DFT results

Within r²SCAN, CaFe2O4-type BaGd2O4 is found to have a Curie–Weiss temperature of -19 K. Within HSE06+D3, Cu2TiTe2 (P-3m1) is found to have a calculated direct gap E_g^dir of 1.37 eV, a density of 7.05 g/cm3 and an energy above the convex hull of competing phases of 145 meV/atom. Within r²SCAN, Al4PNSb2 (Amm2) is found to have a ΔH_f of -0.31 eV/atom. Within r²SCAN, Zr5AgBi3 (P63/mcm) is found to have an unscreened intraband plasma energy of 2.68 eV, a smallest principal Drude plasma energy ħω_p of 2.05 eV, a lowest plasmon frequency of 16.26 eV, an opaque-surface solar absorptance α_sol of 47 %, a visible light transmittance of a 10 nm film of 27 % and a width of the hyperbolic region of 0.00 eV. the (100) Ruddlesden–Popper BaLa2In2O7 surface (outermost layer half a plane of O, subsurface 2 O, from the bulk band edges) was studied in r²SCAN, where its E_vac − E_CBM equals 2.77 eV. CaNF (C2/m) was studied in r²SCAN, where its E_hull equals 68 meV/atom, its atomisation energy per atom equals 4.96 eV/atom and its density equals 2.98 g/cm3. Ba2LaPd9 (R-3m) was studied in r²SCAN, where its ε_2 at 0.5 eV excluding the intraband (Drude) term equals 31, its ε_2 at 0.75 eV excluding the intraband (Drude) term equals 25, its ε_2 at 1 eV excluding the intraband (Drude) term equals 31, its ε_2 at 1.25 eV excluding the intraband (Drude) term equals 30, its ε_2 at 1.5 eV excluding the intraband (Drude) term equals 27 and its ε_2 at 2 eV excluding the intraband (Drude) term equals 21. Within r²SCAN, LaNiIn (P-62m) is found to have an unscreened plasma frequency of 3.17 eV, a root-mean-square Fermi velocity of 2.93 ×10⁵ m/s, a resistivity–mean free path product (ρλ) of 16.7 ×10⁻¹⁶ Ω m², a plasma frequency along the direction where it is lowest of 2.71 eV, a maximum plasma energy ħω_p of 3.93 eV and a resistivity scaling figure of merit ρλ for the best axis of 10.8 ×10⁻¹⁶ Ω m². Nb12Ge3As (Pmmm) was studied in r²SCAN, where its unscreened plasma frequency equals 3.17 eV, its root-mean-square Fermi velocity equals 2.14 ×10⁵ m/s, its resistivity–mean free path product (ρλ) equals 12.3 ×10⁻¹⁶ Ω m², its plasma frequency along the direction where it is lowest equals 3.11 eV, its maximum plasma energy ħω_p equals 3.20 eV and its resistivity scaling figure of merit ρλ for the best axis equals 12.0 ×10⁻¹⁶ Ω m². MgGa2Te4 (I-4) (at 600 K) was studied in r2SCAN+rVV10, where its median mean free path of heat carriers equals 38 nm, its median velocity of the phonons responsible for heat conduction equals 1.7 km/s and its median lifetime of heat-carrying phonons equals 19 ps. In5NAs3Sb (R3m) was studied in PET-OMat-S (machine-learned potential), where its lowest q = 0 optical phonon frequency ν_opt (minus sign if imaginary) equals 26.42 1/cm. Within r²SCAN, Mn2ScS4 (P41) is found to have a ΔH_f of -1.40 eV/atom.